Simulation summary

compound  symmetry  system  functional  result
TaSi  C2/m  spin polarization neglected  r²SCAN  V/N 15.9 Å3/atom
PdCrF6  P-1  -  r²SCAN+U  V/N 12.0 Å3/atom
PrScGe  I4/mmm  -  r²SCAN  B0 69 GPa
GeSi5C2  R3m  -  PET-MAD-S 1.6 (machine-learned potential)  min. optical phonon freq. at Γ (imag. as negative) 84.91 1/cm
GdY2Mg3Pd2Ag  Amm2  -  r²SCAN  Vzz at the Pd nucleus 8.62 ×10²¹ V/m²; asymmetry parameter of the electric field gradient at Pd 0.25; Pd quadrupolar coupling constant CQ (absolute value) 138 MHz; Pd NQR frequency ν_NQR (highest line) 40.8 MHz; Vzz at the Ag nucleus 2.43 ×10²¹ V/m²; asymmetry parameter of the electric field gradient at Ag 0.18
TaPt9In2  P4/mmm  -  r²SCAN  number of electrons in occupied 5p states per In atom 2.1; band center ε_5p − EF of occupied In states -4.77 eV
LiTa3O8(110) (C2/c) on top of Ca2Nb2O7(110) (Fd-3m)  -  -  r²SCAN+rVV10  ideal work of separation 1.19 J m⁻²; shortest distance across the interface 1.91 Å; dipole potential step across the interface 1.87 eV
Ga2AlAsTe3  Cm  -  r²SCAN+rVV10 shifted to the HSE06 gap  theoretical E_onset − Eg 0.65 eV; E_onset (direct absorption, α = 10/μm) 2.44 eV; optical absorption coefficient for vertical transitions at a wavelength of 589 nm 4.3 per μm; ideal solar cell efficiency η (thickness L = 0.5 μm, direct absorption) 18.8 %